According to r2SCAN+rVV10, CuCl<sub>4</sub> [P-1] has a unit cell volume (10 atoms) of 235.0 Å³.
According to r2SCAN+U, TlCrF<sub>3</sub> [P2<sub>1</sub>/c] has a unit cell volume of 329.4 Å³ and a number of atoms in the cell of 20.
At the DFT-PBE level, CuBO<sub>2</sub> [I-42d] shows a unit cell volume (Z = 4) of 132.3 Å³ and a volume per atom of 8.269 Å³.
At the DFT-r2SCAN level, Sn<sub>5</sub>Ge<sub>4</sub>Pb<sub>3</sub> [P3m1] shows a cell volume (12 atoms) of 389.4 Å³.
At the r2SCAN+rVV10 level, CaHf<sub>2</sub>Se<sub>4</sub> [P2/m] shows a cell volume (Z = 1) of 167.7 Å³.
At the DFT-HSE06 level, InHf<sub>2</sub>O<sub>5</sub>F [Imm2] shows a unit cell volume (Z = 2) of 201.1 Å³.
According to PBE+D4, ordered Mg<sub>0.5</sub>Cd<sub>0.5</sub>Te [R3m] has a unit cell volume (hexagonal axes, 12 atoms) of 410.9 Å³.
According to MACE-MPA-0 (machine-learned potential), La<sub>3</sub>RuZn<sub>2</sub> [P4/mmm] has a cell volume of 151.1 Å³ and a number of atoms in the cell of 6.